Simulation summary

According to r²SCAN, Li2ZnGeS4 (Pc) (evaluated at temperature T = 300 K) has an intragrain lattice thermal conductivity along a for a grain size of 100 nm of 4.6 W/(m K), a lattice thermal conductivity along the b axis within a single 100 nm grain of 3.5 W/(m K) and a single-grain lattice thermal conductivity κl (c axis, 100 nm grain) of 3.9 W/(m K). According to r2SCAN+rVV10, indium(III) selenide (C2/m) (evaluated at temperature T = 300 K) has an intragrain lattice thermal conductivity along a for a grain size of 100 nm of 0.82 W/(m K), a lattice thermal conductivity along the b axis within a single 100 nm grain of 0.64 W/(m K) and a single-grain lattice thermal conductivity κl (c axis, 100 nm grain) of 0.74 W/(m K). According to r2SCAN+U, SrNi3(CO3)4 (R32) (evaluated at temperature T = 600 K) has an intragrain lattice thermal conductivity along a for a grain size of 100 nm of 1.5 W/(m K), a lattice thermal conductivity along the b axis within a single 100 nm grain of 1.5 W/(m K) and a single-grain lattice thermal conductivity κl (c axis, 100 nm grain) of 1.4 W/(m K). At the r²SCAN level, CaMg2MnSe4 (I4/mmm) (evaluated at temperature T = 300 K) shows an intragrain lattice thermal conductivity along a for a grain size of 100 nm of 1.9 W/(m K), a lattice thermal conductivity along the b axis within a single 100 nm grain of 1.9 W/(m K) and a single-grain lattice thermal conductivity κl (c axis, 100 nm grain) of 1.7 W/(m K). According to r2SCAN+rVV10, Ba2ScAlS5 (Cmc2_1) (evaluated at temperature T = 600 K) has an intragrain lattice thermal conductivity along a for a grain size of 100 nm of 2.0 W/(m K), a lattice thermal conductivity along the b axis within a single 100 nm grain of 0.59 W/(m K) and a single-grain lattice thermal conductivity κl (c axis, 100 nm grain) of 0.77 W/(m K). At the r²SCAN level, Zr2N2S (P6_3/mmc) (evaluated at temperature T = 600 K) shows an intragrain lattice thermal conductivity along a for a grain size of 100 nm of 8.1 W/(m K), a lattice thermal conductivity along the b axis within a single 100 nm grain of 8.1 W/(m K) and a single-grain lattice thermal conductivity κl (c axis, 100 nm grain) of 3.6 W/(m K). According to r2SCAN+rVV10, manganese disulfide (P-3m1) (evaluated at temperature T = 300 K) has an intragrain lattice thermal conductivity along a for a grain size of 100 nm of 32 W/(m K), a lattice thermal conductivity along the b axis within a single 100 nm grain of 32 W/(m K) and a single-grain lattice thermal conductivity κl (c axis, 100 nm grain) of 1.8 W/(m K). At the r2SCAN+U level, TlCrP2O7 (P2_1/c) (evaluated at temperature T = 300 K) shows an intragrain lattice thermal conductivity along a for a grain size of 100 nm of 1.2 W/(m K), a lattice thermal conductivity along the b axis within a single 100 nm grain of 1.2 W/(m K) and a single-grain lattice thermal conductivity κl (c axis, 100 nm grain) of 1.5 W/(m K). According to r2SCAN+rVV10, LaZnSbS (R-3m) (evaluated at temperature T = 300 K) has an intragrain lattice thermal conductivity along a for a grain size of 100 nm of 2.2 W/(m K), a lattice thermal conductivity along the b axis within a single 100 nm grain of 2.2 W/(m K) and a single-grain lattice thermal conductivity κl (c axis, 100 nm grain) of 0.79 W/(m K). According to r2SCAN+rVV10, ordered Ba3Sb0.5P1.5 (P2_1/m) (evaluated at temperature T = 300 K) has an intragrain lattice thermal conductivity along a for a grain size of 100 nm of 0.59 W/(m K), a lattice thermal conductivity along the b axis within a single 100 nm grain of 1.2 W/(m K) and a single-grain lattice thermal conductivity κl (c axis, 100 nm grain) of 0.76 W/(m K). At the r²SCAN level, SrCaPb (Pnma) (evaluated at temperature T = 300 K) shows an intragrain lattice thermal conductivity along a for a grain size of 100 nm of 0.95 W/(m K), a lattice thermal conductivity along the b axis within a single 100 nm grain of 1.2 W/(m K) and a single-grain lattice thermal conductivity κl (c axis, 100 nm grain) of 0.97 W/(m K). According to r2SCAN+U, ZnCoTeO6 (P-31c) (evaluated at temperature T = 600 K) has an intragrain lattice thermal conductivity along a for a grain size of 100 nm of 3.0 W/(m K), a lattice thermal conductivity along the b axis within a single 100 nm grain of 3.0 W/(m K) and a single-grain lattice thermal conductivity κl (c axis, 100 nm grain) of 1.9 W/(m K).